DFT results

zinc-blende GaBi in F-43m by GGA-PBEsol → conventional cell volume 253.8 Å³, number of atoms in the cell 8, volume per atom 31.73 Å³